formula & space group & method & minimum europium–fluorine bond distance d_min [Å] & minimum europium–bromine bond distance d_min [Å] \\
\hline
hexagonal EuBr2F & P63/mmc, no. 194 & r²SCAN+rVV10 & 2.34 & 3.06 \\